(001) tetragonal PbNi surface (P4/nmm) by r2SCAN -> r2SCAN E_ads(H₂S, molecular) -0.12 eV